First-principles data

LiScS₂ [R-3m] was studied in DFT-r2SCAN, where its shear modulus G equals 39.4 GPa, its modulus of elasticity in tension equals 96.6 GPa, its Poisson ratio (ν) equals 0.23, its density equals 2.69 g cm⁻³, its bulk modulus under hydrostatic loading equals 57.6 GPa and its AU equals 0.55.